Calculated properties

CuSn4 (Ccce)
functional: PBEsol
volume of the unit cell (20 atoms): 464.8 Å³

tetragonal BaCuSeCl (P4/nmm)
functional: r2SCAN
unit cell volume (Z = 2): 197.6 Å³

hexagonal CoCu (P-6m2)
functional: PBEsol
conventional cell volume: 21.85 Å³
number of atoms in the cell: 2
volume per atom: 10.92 Å³

trigonal Cs$_3$As$_2$Cl$_9$ (P-3m1)
functional: r2SCAN+rVV10
conventional cell volume (14 atoms): 412.6 Å³

CrSbO4 (Cmmm)
functional: r2SCAN+U
unit cell volume (12 atoms): 129.6 Å³

Hg2Mg3SSe4 (R3m)
functional: HSE06
unit cell volume (hexagonal axes, 30 atoms): 804.9 Å³

cubic ZrPtGe (F-43m)
functional: PET-MAD-S 1.6+D3(BJ) (machine-learned potential)
volume of the conventional unit cell: 232.1 Å³
number of atoms in the cell: 12

Fe4S3 (Cmcm)
functional: r2SCAN+rVV10
unit-cell volume (140 atoms): 2439 Å³
volume per atom: 17.42 Å³

hexagonal niobium diboride
functional: PET-OMat-S (machine-learned potential)
conventional cell volume (3 atoms): 28.05 Å³
volume per atom: 9.349 Å³

NiCrO2 (R-3m)
functional: r2SCAN+U
unit cell volume (hexagonal axes): 130.7 Å³
number of atoms in the cell: 12

tetragonal Ta$_5$Cu (P4/mmm)
functional: r2SCAN
conventional cell volume: 101.9 Å³
number of formula units Z: 1
volume per atom: 16.98 Å³

rhombohedral ordered Cs$_{0.8}$K$_{0.2}$H (R-3m)
functional: PET-OMAD-S (machine-learned potential)
volume of the conventional unit cell (hexagonal axes): 859.2 Å³
number of atoms in the cell: 30
volume per atom: 28.64 Å³

tetragonal Y$_2$ZnSi (P4/mmm)
functional: r2SCAN
unit-cell volume: 87.59 Å³
number of atoms in the cell: 4

triclinic Li$_2$AgZnF$_6$ (P1)
functional: r2SCAN
cell volume (10 atoms): 112.9 Å³

rhombohedral Nb$_6$V$_7$ (R-3m)
functional: HSE06
unit cell volume (hexagonal axes, 39 atoms): 605.0 Å³
volume per atom: 15.51 Å³

tetragonal IrRh$_2$Pt (I-4m2)
functional: SevenNet-l3i5 (machine-learned potential)
unit cell volume (8 atoms): 117.5 Å³
volume per atom: 14.69 Å³